According to r²SCAN, intermetallic LaY₂Al₃ in P4/mmm, tetragonal has a states at the Fermi level of 0.39 per eV per atom.
According to r2SCAN+rVV10, Ca4InN in Cmcm has a states at the Fermi level of 0.35 per eV per atom.
At the r²SCAN level, intermetallic YNiPt in P-62m, hexagonal shows a states at the Fermi level of 0.49 per eV per atom.
At the r²SCAN level, intermetallic UPtSn in P-62m, hexagonal shows a states at the Fermi level of 0.52 per eV per atom.
According to r²SCAN, intermetallic Zn₂Ga₃Sn in Cmcm, orthorhombic has a states at the Fermi level of 0.34 per eV per atom.
According to r²SCAN, LaIrPdP₂ (lanthanum iridium palladium phosphide) in P4/nmm, tetragonal has a states at the Fermi level of 0.34 per eV per atom.
At the r²SCAN level, Zr₄CoSi (zirconium cobalt silicide) in I422, tetragonal shows a states at the Fermi level of 0.68 per eV per atom.
According to r²SCAN, ZrVMn in Amm2 has a states at the Fermi level of 0.97 per eV per atom.
At the r²SCAN level, HfMnRu2 in Fm-3m shows a states at the Fermi level of 0.64 per eV per atom.
At the r2SCAN+rVV10 level, Rb₂Pa₂PuSe₆ (rubidium protactinium plutonium selenide) in C2/m, monoclinic shows a states at the Fermi level of 0.37 per eV per atom.
At the r²SCAN level, Zr3TiPd2 in P4mm shows a states at the Fermi level of 0.67 per eV per atom.
At the r²SCAN level, Nb₂CoB₂ (niobium cobalt boride) in Cmmm, orthorhombic shows a states at the Fermi level of 0.31 per eV per atom.
At the r²SCAN level, Eu3Cu8Sn4 in P63mc shows a states at the Fermi level of 0.53 per eV per atom.
According to r²SCAN, Ta₃IrN (tantalum iridium nitride) in Cmcm, orthorhombic has a states at the Fermi level of 0.62 per eV per atom.
According to r²SCAN, Sc₃HfZr₄N₈ (scandium hafnium zirconium nitride) in R-3m, rhombohedral has a states at the Fermi level of 0.24 per eV per atom.
At the r²SCAN level, intermetallic Sc₂Pd₉In in P4/mmm, tetragonal shows a states at the Fermi level of 0.59 per eV per atom.